Calculated properties

Compound; Theory; W 5d electron count per atom (filled states); Band center ε_5d − EF of occupied W states [eV]; C 2p electron count per atom (filled states); Band center ε_2p − EF of occupied C states [eV]
zeta-Fe2N-type CW2; r2SCAN; 4.9; -3.98; 3.3; -6.29